DFT results

We ran r2SCAN shifted to the HSE06 gap on alumina [#12] and found that its onset of direct absorption at 1 per μm is 6.70 eV, its theoretical onset above band gap is 0.12 eV, its onset of direct absorption at 10 per μm is 7.85 eV, its direct absorption at 589 nm is 0.00 per μm and its efficiency of an ideal solar cell 0.5 μm thick by direct absorption is 0.0 %.
When ZnAg$_{2}$Mg$_{6}$ [#164] is calculated with DFT (r2SCAN), the electrons per atom (filled shells, Ag 4d) is 9.9, the band centre from the Fermi level (filled shells, Ag 4d) is -5.48 eV, the electrons per atom (filled shells, Zn 3d) is 10 and the band centre from the Fermi level (filled shells, Zn 3d) is -7.72 eV.
We ran r2SCAN, against HSE06's band edges on interstitial S in Zr2ON2 [C2/m] and found that its defect's donor level, below the conduction-band bottom is 0.80 eV, its defect's acceptor level, above the valence-band top is 2.09 eV and its defect's deepest level, from the nearer band edge is 1.38 eV.
When W$_{2}$Y$_{2}$O$_{7}$(20-25) [#160] is calculated with DFT (r2SCAN), the surface energy is 0.9 J/m2.
When Sn$_{4}$Ag$_{3}$MgSr$_{2}$ [#115] is calculated with DFT (r2SCAN), the electrons per atom (filled shells, Ag 4d) is 9.8, the band centre from the Fermi level (filled shells, Ag 4d) is -5.04 eV, the electrons per atom (filled shells, Sn 5s) is 1.6, the band centre from the Fermi level (filled shells, Sn 5s) is -7.19 eV, the electrons per atom (filled shells, Sn 5p) is 3.5 and the band centre from the Fermi level (filled shells, Sn 5p) is -2.22 eV.
When Co$_{4}$Fe$_{3}$Lu$_{2}$B$_{3}$ [#191] is calculated with DFT (r2SCAN), the energy of formation is -0.3 eV/atom.
When amorphous SiTe (atomic ratio Si:Te = 19:81) is calculated with r2SCAN+rVV10 (remark: a learned potential made the glass), the density is 4.99 g/cm³.
We ran r2SCAN+rVV10 on Ag3SbTe3 [R-3] and found that its mean electron mass is 0.22 m_e.
When AlTiSc [#194] is calculated with DFT (r2SCAN), the permittivity at 633 nm (ε1) is -1.7 and the permittivity at 633 nm (ε2) is 22.
We ran DFT (r2SCAN) on Sc6MoSb2 [P-62m] and found that its electrons per atom (filled shells, Sb 5p) is 4.1 and its band centre from the Fermi level (filled shells, Sb 5p) is -3.19 eV.
We ran DFT (r2SCAN) on NiMg$_{3}$ [#62] and found that its unscreened plasma energy of free electrons is 4.80 eV, its least unscreened plasma energy over polarisations is 4.13 eV, its lowest plasmon is 11.35 eV, its plasmonic quality −ε1/ε2 at 633 nm is 0.61, its sunlight absorbed by an opaque piece is 26 % and its daylight through a 10 nm film is 20 %.
When R-3c NaNO3(0001) on P41212 SiO2(101) is calculated with r2SCAN+rVV10, the shortest distance across is 1.70 Å and the interface dipole is -2.04 eV.
When Na$_{2}$S$_{4}$O$_{6}$·2H$_{2}$O [#5] is calculated with DFT (r2SCAN), the volume is 13 Å³/atom.
We ran hybrid DFT (HSE06) on CdNa$_{2}$GeF$_{8}$ [#65] and found that its theoretical least direct gap is 7.02 eV and its theoretical band gap with spin-orbit coupling is 6.32 eV.
We ran DFT (r2SCAN) on CsAsBrF$_{3}$ [#2] and found that its energy above hull is 0.0 meV/atom, its cohesive energy is 3.48 eV/atom and its density is 3.90 g/cm³.
We ran DFT (r2SCAN) on ZnPtRhMn [#216] and found that its states at Fermi level with spin-orbit coupling is 0.37 per eV per atom and its cohesive energy with spin-orbit coupling is 4.35 eV/atom.
When Sn$_{2}$La$_{4}$Sb [#122] is calculated with DFT (r2SCAN), the net spin moment (with spin-orbit coupling) is 0.45 μB per formula unit.
We ran DFT (r2SCAN) on BiLaO$_{3}$ [#62] (at 600 K) and found that its lattice thermal conductivity (a) is 1.8 W/(m K), its lattice thermal conductivity (b) is 2.0 W/(m K) and its lattice thermal conductivity (c) is 1.9 W/(m K).
When IrNiLa$_{2}$ [#38] is calculated with DFT (r2SCAN), the states at Fermi level with spin-orbit coupling is 0.61 per eV per atom and the cohesive energy with spin-orbit coupling is 5.20 eV/atom.
When RbScMgBr6 [P312] is calculated with MACE-MPA-0 (machine-learned potential), the lowest optical phonon at the zone centre (negative if imaginary) is 34.65 cm⁻¹.
We ran DFT (PBEsol) on Sc2Au3Zn [P-3m1] and found that its lowest optical phonon at the zone centre (negative if imaginary) is 34.69 cm⁻¹.
We ran DFT (r2SCAN) on the (11-22) surface of VMnSi4 [P6422] (no spin) and found that its work function is 4.4 eV.
We ran r2SCAN+rVV10 on C12H44Cl6N6O4 [P-1] and found that its mean electron mass is 1.50 m_e.
We ran r2SCAN+rVV10 with HSE06 band edges on the point defect I$_\text{Se}$ in Ge$_{4}$Se$_{9}$ [#29] (site 4a at 0.15 0.3 0.09) and found that its zero phonon line (hole capture at charge 0) is 1.18 eV, its relaxation energy (hole capture at charge 0) is 0.61 eV, its mean phonon energy (hole capture at charge 0) is 14 meV, its lower bound on the Huang Rhys factor (hole capture at charge 0) is 43.0, its classical barrier to nonradiative capture (hole capture at charge 0) is 0.13 eV and its emission peak if radiative (hole capture at charge 0) is 0.57 eV.